According to r2SCAN+rVV10 with HSE06 band edges, LuPd(111) (Pm-3m) on top of lead chlorofluoride (001) (P4/nmm) (remark: this method failed a lab check: a barrier's change between two metals on one substrate) has a p-type SBH of 3.62 eV. According to r2SCAN, K3AlO3 (C2/m) has a density ρ of 2.66 g/cm³, an energy relative to competing phases of -20 meV atom⁻¹ and a cohesive energy of 4.27 eV atom⁻¹. At the HSE06 level, a native oxygen interstitial in amorphous Hf18.18La18.18O63.64 (remark: this method missed its lab check; a learned potential made the glass) shows a spread (1σ) across sites of the vertical defect level above Ev for charge +1 to 0 of 0.30 eV and a spread (1σ) across sites of the vertical defect level above Ev for charge -1 to -2 of 0.51 eV. According to r2SCAN, tetragonal Ga1 N1 Sc2 V1 (#123) has an EFG Vzz (N) of -0.05 ×10²¹ V/m², a ηQ(N) of 0.00, a magnitude of the N quadrupole coupling constant of 0.025 MHz and a highest nuclear quadrupole resonance frequency of nitrogen of 0.019 MHz. According to LDA, triclinic B1 Ge10 Sn1 (#1) (close pair) (remark: doubtful: it includes the strain energy of another functional's geometry) has an energy of the pair relative to the two isolated defects of 0.200 eV. According to PBEsol, tetragonal F4 O2 Rb2 Te1 (#87) (-2.25% uniaxial strain along [100]) (remark: doubtful: two programs disagree under PBEsol) has a volume per atom of 19 Å^3/atom. According to MACE-MPA-0 (machine-learned potential), monoclinic Ag3 Bi1 O6 Tl2 (#12) has a ΔHf of -0.7 eV atom⁻¹. At the r2SCAN level, half-Heusler VRuSb shows a Sb 5p orbital occupancy per atom of 3.5 and a Sb 5p-band center vs. VBM (occupied states) of -3.60 eV. At the r2SCAN level, orthorhombic Cr1 Mg1 S4 Sc1 (#74) shows a shear modulus of 30.7 GPa, a tensile modulus of 81.6 GPa, a ν of 0.33, a density ρ of 2.93 g/cm³, a bulk modulus of 79.7 GPa and an AU of 0.76. At the r2SCAN level, hexagonal Laves phase HoMg2 shows a shear modulus of 26.2 GPa, a tensile modulus of 66.1 GPa, a ν of 0.26, a density ρ of 4.63 g/cm³, a bulk modulus of 45.7 GPa and an AU of 0.13. At the r2SCAN level, a carbon substitutional on nitrogen (site 3 of 6) in trigonal N6 Nb1 Ti2 Zr3 (#156) (16.7% C) shows a DOS within ~0.4 eV of EF of 0.346 states/eV per atom. At the PBEsol level, tetragonal Ca2 Li1 N1 Te1 (#123) shows a lowest zone-center optical phonon frequency (negative if imaginary) of 108.0 1/cm, an average lattice thermal conductivity at room temperature of 4.756 W m-1 K-1, an in-plane (⊥ c) lattice thermal conductivity at room temperature of 5.028 W m-1 K-1, a κL along the c axis at room temperature of 4.212 W m-1 K-1 and a lattice thermal conductivity (κxx + κyy + κzz)/3 at room temperature with one isotope per element of 4.886 W m-1 K-1. According to r2SCAN+rVV10, CuZn2SnSe4 (I-42m) has a ħω_p of 2.09 eV, a root mean square (RMS) electron velocity on the Fermi surface of 3.32 ×10⁵ m/s, a resistivity–mean free path product (ρλ) of 38.9 ×10⁻¹⁶ Ω m², a ħω_p,min of 1.08 eV, a maximum plasma frequency of 2.44 eV and a resistivity × MFP along the best axis of 28.8 ×10⁻¹⁶ Ω m². According to r2SCAN+SOC, CB electrons in monoclinic Ba3 P3 Sn1 (#14) (remark: The undoped crystal's own electrons and holes change the coefficient by 10 μV/K or more up to 10¹⁸ per cm³ at 900 K, and the second set's often at heavier doping and lower temperature too. Those values hang on the gap, and on giving electrons and holes the same relaxation time. r2SCAN usually makes a gap too narrow. HSE06 gives these bands a gap of 1.37 eV) has a Seebeck coefficient at 900 K and a carrier concentration of 1e+18 cm⁻³ of -437 μV/K, a Seebeck coefficient at 900 K and a carrier concentration of 1e+19 cm⁻³ of -493 μV/K, a Seebeck coefficient at 900 K and a carrier concentration of 1e+20 cm⁻³ of -301 μV/K and a Seebeck coefficient at 900 K and a carrier concentration of 1e+21 cm⁻³ of -124 μV/K. According to r2SCAN, the (100) surface of Sc5ZrZn4 (P4/mmm) (ending in 5 Sc over ZrZn4 and, on the other side, ending in ZrZn4 over 5 Sc) has an average surface energy of 1.58 J/m^2 and a mean surface stress (fxx + fyy)/2 (tension positive) of 1.6 N/m. According to r2SCAN, CaIn2Ga2 (I4/mmm) has a volume per atom of 24 Å^3/atom. At the r2SCAN+rVV10 level, monoclinic As1 O4 Ta1 (#12) shows a Bader partial charge averaged over Ta sites of 3.03 e, a Bader partial charge averaged over As sites of 1.85 e and a Bader partial charge averaged over O sites of -1.22 e. According to HISS, tetragonal Nb1 Ru1 Ta1 (#107) has a lowest zone-center optical phonon frequency (negative if imaginary) of 155.9 1/cm. At the r2SCAN+U level, trigonal Cr1 F6 Hg1 Mo1 (#163) shows a Hg 5d orbital occupancy per atom of 10, a Hg 5d-band center vs. VBM (occupied states) of -3.48 eV, a Cr 3d orbital occupancy per atom of 3.9, a Cr 3d-band center vs. VBM (occupied states) of -3.76 eV, a Mo 4d orbital occupancy per atom of 3.8 and a Mo 4d-band center vs. VBM (occupied states) of -3.42 eV. At the HSE06+SOC level, CB electrons in rhombohedral K1 Pt2 S3 (#166) shows a Seebeck coefficient at 600 K and a carrier concentration of 1e+18 cm⁻³ of -612 μV/K, a Seebeck coefficient at 600 K and a carrier concentration of 1e+19 cm⁻³ of -415 μV/K, a Seebeck coefficient at 600 K and a carrier concentration of 1e+20 cm⁻³ of -224 μV/K and a Seebeck coefficient at 600 K and a carrier concentration of 1e+21 cm⁻³ of -72 μV/K. According to mBEEF, trigonal Ge1 I6 Tl1 Y1 (#149) has a ΔHf of -1.1 eV atom⁻¹. At the r2SCAN level, Sr2Ag(AsO4)2 (C2/m) shows a shortest As–O bond length of 1.67 Å, a shortest Ag–O bond length of 2.13 Å and a shortest Sr–O bond length of 2.49 Å. At the r2SCAN level, tetragonal Al2 Co1 V1 (#123) shows an EFG Vzz (V) of 3.72 ×10²¹ V/m², a ηQ(V) of 0.02, a magnitude of the V quadrupole coupling constant of 4.67 MHz, a highest nuclear quadrupole resonance frequency of vanadium of 1.00 MHz, an EFG Vzz (Co) of 3.85 ×10²¹ V/m² and a ηQ(Co) of 0.10. According to r2SCAN+rVV10, monoclinic Br5 Fr2 Li3 (#12) has an average electron effective mass of 0.35 m₀.